Computed values

Within the study of doping limits (r²SCAN, against HSE06's band edges), MgZnO2 (P3m1) is found to have an n-type pinning energy below the CBM of -1.18 eV and a p-type dopability limit above the valence band edge of 0.32 eV.

Within the study of doping limits (r²SCAN, against HSE06's band edges), Zn7BeTeSe7 (P3m1) is found to have an n-type pinning energy below the CBM of 0.43 eV.

Within the study of doping limits (r²SCAN+rVV10, against HSE06's band edges), Hg3ZnSe4 (I-42m) is found to have an n-type pinning energy below the CBM of -0.75 eV and a p-type dopability limit above the valence band edge of -0.24 eV.

Within the study of doping limits (r²SCAN+rVV10, against HSE06's band edges), SrBi2O6 (P-31m) is found to have an n-type pinning energy below the CBM of -0.96 eV and a p-type dopability limit above the valence band edge of 1.96 eV.

YSF (Cmcm) was studied in the study of doping limits (r²SCAN, against HSE06's band edges), where its n-type pinning energy below the CBM equals -0.02 eV.

ScIn3S6 (R3) was studied in the study of doping limits (r²SCAN, against HSE06's band edges), where its n-type pinning energy below the CBM equals -0.17 eV, its p-type dopability limit above the valence band edge equals 0.80 eV and its lower of the two doping limits, each measured into the gap from its band edge equals -0.17 eV.

AgGaGeSe4 (I-4) was studied in the study of doping limits (r²SCAN+rVV10, against HSE06's band edges), where its n-type pinning energy below the CBM equals 0.60 eV and its p-type dopability limit above the valence band edge equals 0.41 eV.

Within the study of doping limits (r²SCAN, against HSE06's band edges), Zn3Sn2O7 (Cmc21) is found to have an n-type pinning energy below the CBM of -0.81 eV, a p-type dopability limit above the valence band edge of 1.90 eV and a lower of the two doping limits, each measured into the gap from its band edge of -0.81 eV.

Ag3NSeO3 (R3c) was studied in the study of doping limits (r²SCAN, against HSE06's band edges), where its n-type pinning energy below the CBM equals 1.34 eV and its p-type dopability limit above the valence band edge equals 2.10 eV.

Within the study of doping limits (r²SCAN+rVV10, against HSE06's band edges), olivine-type Mg2SnSe4 is found to have an n-type pinning energy below the CBM of 0.32 eV, a p-type dopability limit above the valence band edge of 0.58 eV and a lower of the two doping limits, each measured into the gap from its band edge of 0.32 eV.